Calculated properties

Calculations on HfPbGe2O8 (space group No. 65) with r2SCAN meta-GGA yield a lowest zone-center optical phonon frequency (negative if imaginary) of 68.58 cm⁻¹, a mean coefficient of linear thermal expansion at room temperature of 4.449 ×10⁻⁶ K⁻¹, a Grüneisen γ(300 K) of 1.045, a heat capacity Cp at room temperature of 225.0 J/(mol K) and an entropy (298.15 K) of 216.4 J/(mol K).